DFT results

formula  space group  system  method  remark  result
Na2S4O6·2H2O  C2  -  DFT-r2SCAN  -  high-frequency dielectric constant 2.54; ε_ionic 2.34; refractive index 1.59; birefringence Δn 0.137; reflectivity below the band gap 0.052; electronic polarisability 19.4 Å³ per formula unit
NaSr3OsO6  R-3c  -  DFT-r2SCAN  -  Sr NQCC (absolute value) 44.0 MHz; highest zero-field quadrupole resonance frequency of the Sr nuclei 7.28 MHz; EFG Vzz (O) 5.99 ×10²¹ V/m²; EFG asymmetry parameter η at the O site 0.14; O NQCC (absolute value) 3.71 MHz; highest zero-field quadrupole resonance frequency of the O nuclei 1.11 MHz
Tl3Ho3US8  R-3m  -  r2SCAN+rVV10  -  spacing between the uppermost valence band and the next one of like spin 0.03 eV
Ru2O5  Pbcm  -  r2SCAN+DMFT at 600 K  -  magnetic-ion character at the poorer band edge in DMFT, set to 0 if gapless or if a wide band determines the gap 0.00 %
Sc2SnTe4  Pnma  temperature: 300  Boltzmann equation in r2SCAN  -  mean relative phonon linewidth at 300 K (BTE, r2SCAN) 17.78 %
CaLa3Mg2  P4/mmm  -  DFT-r2SCAN  -  Ca-3d N(EF) per eV per Ca atom 0.21; La-5d N(EF) per eV per La atom 0.99; La-4f N(EF) per eV per La atom 0.060
ZrW5Mo6  Immm  -  DFT-r2SCAN  -  Zr 4d orbital occupancy per atom 3.1; centre of gravity of the occupied Zr 4d states with respect to the Fermi energy -2.32 eV; W 5d orbital occupancy per atom 4.8; centre of gravity of the occupied W 5d states with respect to the Fermi energy -2.83 eV; Mo 4d orbital occupancy per atom 5.3; centre of gravity of the occupied Mo 4d states with respect to the Fermi energy -2.66 eV
Ag2HgAuCl6  P1  -  r2SCAN+rVV10  -  atomic volume 24.6 Å^3/atom
Na2UO2Se2  C2/m  -  DFT-r2SCAN  -  average on-site IFC (Na) 24 N/m; average on-site IFC (U) 575 N/m; average on-site IFC (O) 204 N/m; average on-site IFC (Se) 83 N/m
Mn5Ir  Cmmm  -  DFT-r2SCAN  -  intermediate-to-maximum principal plasma frequency ratio 0.89; α_sol (flat surface) 45 %; light transmittance τv of a layer of thickness 10 nm under daylight illumination 17 %; quasi-static Q_LSPR (−ε1/ε2) at 633 nm 0.00; optical reflectivity at a wavelength of 633 nm 55 %; reflectance difference between polarizations at 633 nm 5 points
Li5NiOF5  P4/mmm  -  DFT-HSE06  -  computed direct band gap 4.67 eV
LaFe4Al  Cmmm  -  DFT-r2SCAN  -  Al 3p orbital occupancy per atom 2.6; centre of gravity of the occupied Al 3p states with respect to the Fermi energy -2.76 eV
SrAgIn  Imm2  -  DFT-r2SCAN  -  reflection dip wavelength λ_dip 670 nm; reflectance R(λ_dip) 61 %
Fe5Co  P-62m  -  DFT-HSE06  doubtful: the reference from which the result counts may be unsound  ΔH_mix from the P63/mmc end members Co and Fe 199.8 meV/atom
Fe2Ni6Rh  C2/m  -  DFT-r2SCAN  -  bulk modulus B 215 GPa
Ga2BiSbO8  Immm  -  MACE-MPA-0 (machine-learned potential)  -  bulk modulus B 168 GPa